First-principles data

intermetallic Pd2AgAu (R3m); r2SCAN meta-GGA; volume of the conventional unit cell (hexagonal axes): 193.2 Å³; number of atoms in the cell: 12